Cu6ZnAl in P-6m2, neutral point defect Zn_Cu (site 2 of 2), cell size N_atoms = 24
functional: r²SCAN
mean radial displacement of the defect's first coordination shell (positive outward): 0.017 Å
largest displacement of a host atom: 0.055 Å

Mg3CoO4 in Cmmm, for T = 300 K
functional: r2SCAN+U
median mean free path of heat carriers: 83 nm
median velocity of the phonons responsible for heat conduction: 5.1 km s⁻¹
median relaxation time of heat-carrying phonons: 13 ps

Cs3Th2PuSe6 in C2/m
functional: r2SCAN+rVV10
worst-axis ρ0λ: 91.4 ×10⁻¹⁶ Ω m²
degree of spin polarization of the current: 20 %

NiZn2In in Cmcm
functional: r²SCAN
remark: metallic, and in good metals electrons carry most of the heat
bulk modulus divided by modulus of rigidity: 2.65
longitudinal sound velocity: 4.05 km s⁻¹
shear-wave speed cs: 2.03 km s⁻¹
mean sound velocity vm: 2.27 km s⁻¹
Debye temperature TD: 270 K
minimum phonon thermal conductivity: 0.72 W/m·K

CaFeO2Cl in C2/m, (100) surface, 18.7 Å film
functional: HSE06
remark: not the ground state
surface electron affinity χ: 4.72 eV

W2SnS5Te in Cm
functional: r2SCAN+rVV10
cell length a: 17.26 Å
b-axis length: 3.341 Å
cell length c: 7.174 Å
mass density: 6.573 g/cc
⟨dNN⟩: 2.471 Å
cell angle beta (conventional cell): 109.0 degrees

CaCoF5 in C2/c, neutral F vacancy (site 3 of 3), 28-atom cell
functional: SOGGA
remark: not the ground state
M_tot per cell: 15 μB
largest local magnetic moment (spin contribution): 3.071 μB

Sr2GaAlSe5 in Cmc2_1, point defect Si_Al
functional: r2SCAN+rVV10 with HSE06 band edges
ZPL of the conduction-band-to-defect transition (initial charge state +1): 1.14 eV
E_rel (e⁻ capture at q = +1): 0.71 eV
mean phonon energy of the q → q − 1 electron-capture transition with q = +1: 21 meV
HR factor S, lower limit (e⁻ capture, charge state +1): 34.0
classical activation energy for non-radiative electron capture by a centre of charge +1: 0.06 eV

BaLa2Sc2O7 in P42/mnm, La on Sc's site
functional: HSE06
double donor level (+/2+) above Ev: 0.50 eV
double donor level (+/2+) below Ec: 4.83 eV
donor level (0/+) above Ev: 0.50 eV
donor level (0/+) below Ec: 4.83 eV

Hf2Si (101) deposited on ZnSiN2 (010)
functional: r2SCAN+rVV10 with HSE06 band edges
remark: this method failed a lab check: a barrier's change between two metals on one substrate
Ec − EF at the interface: 2.35 eV
EF − Ev at the interface: 2.53 eV

TiCu2Ga in Fm-3m, lattice parameters set to TiCu2Al values
functional: PBEsol+SOC
calculated bandgap energy: 0.00 eV

Sc3CAs in Cmcm
functional: r²SCAN
E_form: -1.02 eV atom⁻¹

Fe2Mn in C2/m
functional: GGA-PBEsol
total magnetic moment per atom: 0.00 μ_B/atom

silver metagermanate (Ag2GeO3) in P2_12_12_1, for T = 300 K
functional: r²SCAN
lattice thermal conductivity along the a axis: 1.6 W/m·K
lattice thermal conductivity κl in the b direction: 1.2 W/m·K
lattice thermal conductivity along the c axis: 1.4 W/m·K

tin(IV) sulfide (SnS2) in R-3m, point defect S_Sn, at (0, 0, 0) on Wyckoff site 3a, growth optimized to form this defect
functional: r2SCAN+rVV10 with HSE06 band edges
E_form (EF at midgap): 1.85 eV

V3Cr2Mn in P4/mmm
functional: r²SCAN
magnetic Curie temperature: 1700 K
MFA critical temperature Tc: 2480 K
ΘCW: -4830 K
magnon band width: 821 meV

CaMgAsO4F in C2/c, at 8 GPa
functional: HSE06
calculated bandgap energy: 6.73 eV

AgReF6 in R-3
functional: r²SCAN
bulk modulus: 15 GPa

calcium metavanadate (CaV2O6) in C2/m, for T = 300 K
functional: r²SCAN
phonon frequency below which 50% of the heat is carried for a grain size of 100 nm: 102 cm⁻¹
phonon frequency below which 90% of the heat is carried for a grain size of 100 nm: 515 cm⁻¹

SrCaY2Co2Ru2Si4 in P222_1
functional: r²SCAN
total magnetic moment per atom: 0.06 μ_B/atom

LiPdGaF6 in P-31c, at 600 K
functional: r²SCAN
median mean free path of heat carriers: 16 nm
median velocity of the phonons responsible for heat conduction: 2.8 km s⁻¹
median relaxation time of heat-carrying phonons: 4.5 ps

Sr3AlO in Pm-3m
functional: HSE06
lowest zone-center optical phonon frequency (negative if imaginary): 84.50 cm⁻¹

TaNbAu8 in Cmmm
functional: GGA-PBEsol
remark: doubtful: it relaxed to a cell whose proportions differ from the given one's by over 8%
calculated bandgap energy: 0.00 eV

Ca3La2Zr3S12 in P-62m, non-spin-polarized
functional: r²SCAN
mass density: 3.83 g/cc
cohesive energy per atom: 5.52 eV atom⁻¹